Simulation summary

r2SCAN+rVV10 with independent particles and G0W0's gap, at long wavelengths gives MgTiCl6 [R3] (gap: G0W0, wavelength: 238, thickness: 500) a long-wavelength refractive index (IPA) of 1.89 and a Δn(ω→0) in the IPA of 0.019.
r2SCAN+rVV10 with independent particles and HSE06's gap, at long wavelengths gives Ba4CaS5 [R-3m] (gap: HSE06, wavelength: 589, thickness: 500) a long-wavelength refractive index (IPA) of 2.12 and a Δn(ω→0) in the IPA of 0.006.
r2SCAN with independent particles and HSE06's gap, at long wavelengths predicts that Na3TaO4 [C2/m] (gap: HSE06, wavelength: 589, thickness: 500) has a long-wavelength refractive index (IPA) of 1.69 and a Δn(ω→0) in the IPA of 0.014.
r2SCAN+rVV10 with independent particles and HSE06's gap, at long wavelengths gives Zn2B2O5 [Cm] (gap: HSE06, wavelength: 589, thickness: 500) a long-wavelength refractive index (IPA) of 1.67 and a Δn(ω→0) in the IPA of 0.078.
r2SCAN+rVV10 with independent particles and HSE06's gap, at long wavelengths predicts that pyrargyrite Ag3SbS3 [R3c] (gap: HSE06, wavelength: 589, thickness: 500) has a long-wavelength refractive index (IPA) of 2.87 and a Δn(ω→0) in the IPA of 0.117. As measured, Ag3SbS3 (R3c) has a refractive index of 3.1 (pyrargyrite, at 589 nm) and a size of the birefringence of 0.2 (pyrargyrite, single crystal, at 589 nm).
r2SCAN with independent particles and HSE06's gap, at long wavelengths predicts that Tl2HgZnF6 [R-3] (gap: HSE06, wavelength: 589, thickness: 500) has a long-wavelength refractive index (IPA) of 1.82 and a Δn(ω→0) in the IPA of 0.003.
r2SCAN with independent particles and r2SCAN's gap, at long wavelengths gives Na2PdSe2 [Cmc21] (gap: own, wavelength: 589, thickness: 500) a long-wavelength refractive index (IPA) of 2.87 and a Δn(ω→0) in the IPA of 0.855.
r2SCAN with independent particles and G0W0's gap, at long wavelengths gives Tc5ZnGa3Si6 [P1] (gap: G0W0, wavelength: 589, thickness: 500) a long-wavelength refractive index (IPA) of 4.87 and a Δn(ω→0) in the IPA of 0.568.